Simulation summary

| Crystal | Space group | System | Method | Remark | Surface energy [J/m2] |
|---|---|---|---|---|---|
| antifluorite K2Te(110) surface | - | half a plane of K2Te termination above K2Te | r2SCAN+rVV10 | - | 0.3 |
| CaV2O6 | C2/c | (001) surface, 11.1 Å film | PET-OMAD-S+D3(BJ) (machine-learned potential) | - | 0.7 |
| CsCeS2 | R-3m | (11-20) surface, 4.2 Å film | r2SCAN | - | 0.5 |
| Sc15Ru8IrPt7Si(010) surface | Cm, #8 | - | PBEsol | - | 1.9 |
| Ag2CuSbTe4(101) surface | I-42m, #121 | - | r2SCAN+rVV10 | perhaps lowered by a distortion | 0.4 |
| LaZn2AlGe(112) surface | P4/nmm, #129 | ZnGe termination above La2Zn2Al2 | r2SCAN | - | 0.9 |
| Cd2Zn3S3Se2(11-20) surface | R3m, #160 | 6.0 Å thick layer | r2SCAN | - | 0.4 |
| BiInO3(110) surface | Pnma, #62 | - | r2SCAN | - | 0.9 |
| Mg2HgTe3 | Imm2 | (010) surface | r2SCAN+rVV10 | - | 0.4 |
| AuBiAs(001) surface | P2_13, #198 | 6.6 Å thick layer | PBEsol+D3(BJ) | doubtful: it includes the strain energy of another functional's geometry | 1.1 |
| Ca6Cu2Sn7 | C2/m | (010) surface, ending in Ca6Cu2Sn7 over Ca6Cu2Sn7 | r2SCAN | - | 0.8 |
| ZrNi4Pt | F-43m | (111) surface | r2SCAN | - | 2.2 |
| orthorhombic CoSe2(010) surface | - | Se termination above Co | r2SCAN | - | 0.6 |
| Ti4TaIr3 | Im-3m | (321) surface | r2SCAN | - | 2.5 |
| Y6PtS5 | C2/m | (131) surface, ending in Y6PtS5 over Y6PtS5 | r2SCAN | - | 0.8 |
| YIrZn(101) surface | Pnma, #62 | - | r2SCAN | - | 1.4 |
| CdZn3S2Te2(11-20) surface | P3m1, #156 | 8.3 Å thick layer | LDA | doubtful: it includes the strain energy of another functional's geometry | 0.4 |
| Ni6SnTeSe(100) surface | I4mm, #107 | 7.4 Å thick layer | HSE06 | doubtful: it includes the strain energy of another functional's geometry | 1.2 |
| ScTi4Ir5(110) surface | P4/mmm, #123 | 8.3 Å thick layer | r2SCAN | - | 2.2 |
| In2AlP3(112) surface | I-4m2, #119 | - | r2SCAN | - | 1.0 |
| Pr6N5 | C2/m | (131) surface | r2SCAN | - | 0.8 |
| D022 TaAl3(112) surface | - | - | r2SCAN | - | 1.8 |
| HfTaNiSi2 | C2/m | (010) surface, 7.6 Å film | r2SCAN | - | 2.5 |
| RhAg8(411) surface | I4/mmm, #139 | - | r2SCAN | - | 1.1 |